First-principles data

DFT-r2SCAN run on BaSr2Ti2O7 [I4/mmm, tetragonal] finished: energy above the convex hull = 3 meV per atom, atomization energy per atom = 6.28 eV/atom, mass per unit volume = 5.41 g cm⁻³
r²SCAN+rVV10 run on Cs2YAgAt6 [Fm-3m, cubic] finished: energy above the convex hull = 34 meV per atom, mass per unit volume = 6.17 g cm⁻³, formation energy E_f calculated with spin–orbit coupling (SOC) = -1.076 eV/atom
DFT-r2SCAN run on YbYGe2O7 [C2, monoclinic] finished: energy above the convex hull = 36 meV per atom, atomization energy per atom = 5.80 eV/atom, mass per unit volume = 5.66 g cm⁻³, formation energy E_f calculated with spin–orbit coupling (SOC) = -2.736 eV/atom
r²SCAN+U run on CsK2UF6 [R3] finished: energy above the convex hull = 54 meV per atom, mass per unit volume = 4.17 g cm⁻³
DFT-r2SCAN run on Sr2Mg2GeSi [P-6m2] finished: energy above the convex hull = 74 meV per atom, atomization energy per atom = 3.08 eV/atom, mass per unit volume = 3.33 g cm⁻³
r²SCAN+U run on Na2Co(CO3)2 [P-1, triclinic] finished: energy above the convex hull = 3 meV per atom, mass per unit volume = 3.26 g cm⁻³
DFT-r2SCAN run on cuprous phosphate (Cu3PO4) [P-3m1, trigonal] finished: energy above the convex hull = 98 meV per atom, atomization energy per atom = 4.56 eV/atom, mass per unit volume = 5.22 g cm⁻³
DFT-r2SCAN run on Nb3Ni5Sb5 [C2] finished: energy above the convex hull = 0.0 meV per atom, atomization energy per atom = 4.62 eV/atom, mass per unit volume = 7.71 g cm⁻³, formation energy E_f calculated with spin–orbit coupling (SOC) = -0.364 eV/atom
r²SCAN+rVV10 run on Cs3Rb4NaCl8 [R-3m] finished: energy above the convex hull = 59 meV per atom, atomization energy per atom = 3.31 eV/atom, mass per unit volume = 3.01 g cm⁻³
DFT-r2SCAN run on PmSmO2Cl2 [P4mm, tetragonal] (remark: 4f levels left out) finished: energy above the convex hull = 0.0 meV per atom, mass per unit volume = 6.11 g cm⁻³
r²SCAN+rVV10 run on Rb2SCl4 [I4/mmm] finished: energy above the convex hull = 67 meV per atom, atomization energy per atom = 2.83 eV/atom, mass per unit volume = 2.61 g cm⁻³
r²SCAN+rVV10 run on CsKIn2I8 [R-3, rhombohedral] finished: energy above the convex hull = 13 meV per atom, atomization energy per atom = 2.57 eV/atom, mass per unit volume = 4.24 g cm⁻³, formation energy E_f calculated with spin–orbit coupling (SOC) = -1.004 eV/atom
DFT-r2SCAN run on HgBeO2 [I-42d] finished: energy above the convex hull = 148 meV per atom, atomization energy per atom = 4.03 eV/atom, mass per unit volume = 9.28 g cm⁻³, formation energy E_f calculated with spin–orbit coupling (SOC) = -1.541 eV/atom
r²SCAN+rVV10 run on K4CePu3S8 [R-3m, rhombohedral] finished: energy above the convex hull = 0.0 meV per atom, atomization energy per atom = 4.75 eV/atom, mass per unit volume = 4.93 g cm⁻³
DFT-r2SCAN run on Ba2LaRu3O12 [C2/m, monoclinic] finished: energy above the convex hull = 62 meV per atom, atomization energy per atom = 5.30 eV/atom, mass per unit volume = 6.13 g cm⁻³
r²SCAN+U run on copper(II) tantalate (CuTa2O6) [P-1, triclinic] finished: energy above the convex hull = 60 meV per atom, mass per unit volume = 7.75 g cm⁻³, formation energy E_f calculated with spin–orbit coupling (SOC) = -2.610 eV/atom
r²SCAN+rVV10 run on Hg4CdAs2I4 [P21, monoclinic] finished: energy above the convex hull = 0.0 meV per atom, atomization energy per atom = 1.80 eV/atom, mass per unit volume = 6.94 g cm⁻³, formation energy E_f calculated with spin–orbit coupling (SOC) = -0.323 eV/atom
DFT-r2SCAN run on TlPbInF6 [Imma, orthorhombic] finished: energy above the convex hull = 69 meV per atom, atomization energy per atom = 3.89 eV/atom, mass per unit volume = 6.43 g cm⁻³, formation energy E_f calculated with spin–orbit coupling (SOC) = -2.426 eV/atom
r²SCAN+U+rVV10 run on Mn3VBr8 [R-3m, rhombohedral] finished: energy above the convex hull = 0.0 meV per atom, mass per unit volume = 4.45 g cm⁻³
r²SCAN+rVV10 run on C18H24CuN2O12 [P-1, triclinic] finished: energy above the convex hull = 158 meV per atom, atomization energy per atom = 4.79 eV/atom, mass per unit volume = 1.75 g cm⁻³
DFT-r2SCAN run on Ag2SiS3 [P21/c, monoclinic] finished: energy above the convex hull = 3 meV per atom, atomization energy per atom = 3.68 eV/atom, mass per unit volume = 4.38 g cm⁻³ [experiment: density = 4.3988 g/cm³ (monoclinic, calculated from X-ray cell)]
DFT-r2SCAN run on Na6CaCl8 [Fm-3m, cubic] finished: energy above the convex hull = 5 meV per atom, atomization energy per atom = 3.48 eV/atom, mass per unit volume = 2.14 g cm⁻³
r²SCAN+rVV10 run on Au(SeO3)Br [P-1, triclinic] finished: energy above the convex hull = 0.0 meV per atom, atomization energy per atom = 3.25 eV/atom, mass per unit volume = 6.12 g cm⁻³, formation energy E_f calculated with spin–orbit coupling (SOC) = -0.501 eV/atom
DFT-r2SCAN run on Mg2Ta2O7 [P-1] finished: energy above the convex hull = 41 meV per atom, atomization energy per atom = 6.65 eV/atom, mass per unit volume = 6.27 g cm⁻³, formation energy E_f calculated with spin–orbit coupling (SOC) = -3.077 eV/atom